According to PET-OMAD-S (machine-learned potential), Pd<sub>2</sub>AlPb<sub>3</sub> (Fmm2) has a cell volume per atom of 21 Å³/atom.
At the r²SCAN level, VMnFe6 (Pm-3) shows an elastic shear modulus of 94.4 GPa, a tensile modulus of 233 GPa, a transverse contraction ratio of 0.23, a ρ<sub>calc</sub> of 7.49 g/cm^3, a bulk modulus −V(∂P/∂V) of 145 GPa and an A^U of 1.0.
According to r²SCAN, V<sub>3</sub>GeN (Cmcm) has a DOS(E<sub>F</sub>) of 0.73 per eV per atom.
At the r²SCAN level, TaNiIrZn (I-4m2) shows a Re(ε) at 633 nm of 13 and an optical dielectric constant (imaginary part, 633 nm) of 29.
According to r2SCAN + SOC, free carriers (electrons) in SrCa<sub>4</sub>Se<sub>5</sub> (C2/m) has a Seebeck coefficient at 600 K and a carrier concentration of 1e+18 cm⁻³ of -585 μV/K, a Seebeck coefficient at 600 K and a carrier concentration of 1e+19 cm⁻³ of -388 μV/K, a Seebeck coefficient at 600 K and a carrier concentration of 1e+20 cm⁻³ of -199 μV/K and a Seebeck coefficient at 600 K and a carrier concentration of 1e+21 cm⁻³ of -59 μV/K.
According to r2SCAN+rVV10 with HSE06 band edges, a Bi-on-S antisite (BiS) in KBiS<sub>2</sub> (R-3m) (growth conditions giving the lowest defect formation energy) (remark: further charges may be stable) has a midgap formation energy of 1.98 eV.
According to HSE, Cs3AsO4 (Pnma) has a high-frequency dielectric constant ε<sub>∞</sub> of 2.67, a refr. index of 1.63, a n<sub>max</sub> − n<sub>min</sub> of 0.003, an optical reflectivity at photon energies below E<sub>g</sub> of 0.058 and an electronic part of the polarisability (α<sub>el</sub>) of 16.1 Å³ per formula unit.
According to r²SCAN, Mn<sub>2</sub>FeGe<sub>5</sub> (P-4n2) (temperature: 300 K) has a size of cubic forces relative to harmonic forces in per cent for classical thermal motion of 17, a four-phonon percentage of the total scattering rate of heat-carrying phonons of 6 and a coherence contribution to lattice thermal conductivity in percent of 28.
At the r²SCAN level, LaNiRuSi2 (I-4m2) shows a 450 nm reflectance of 42 %, a 550 nm reflectance of 45 %, a 633 nm reflectance of 45 % and a 650 nm reflectance of 45 %.
At the r²SCAN level, ZrPd<sub>2</sub> (I4/mmm) shows a total magnetic moment per atom of 0.0 μB per atom.
At the r²SCAN level, Ni<sub>5</sub>Cu<sub>2</sub>Ga (I4/mmm) shows an unscreened Drude plasma energy of 4.48 eV, a −ε<sub>1</sub>/ε<sub>2</sub> at 633 nm of 0.61, a solar absorptivity of the opaque material of 31 %, a visible light transmittance of a 10 nm film of 23 %, a hyperbolic bandwidth of 0.00 eV and an average interband contribution to Im(ε) in the 800–2500 nm range of 56.
According to r²SCAN, Ni<sub>2</sub>ZnGa (P4/mmm) has an interband contribution to ε<sub>2</sub> at 0.5 eV of 25, an interband contribution to ε<sub>2</sub> at 0.75 eV of 14, an interband contribution to ε<sub>2</sub> at 1 eV of 10, an interband contribution to ε<sub>2</sub> at 1.25 eV of 11, an interband contribution to ε<sub>2</sub> at 1.5 eV of 13 and an interband contribution to ε<sub>2</sub> at 2 eV of 11.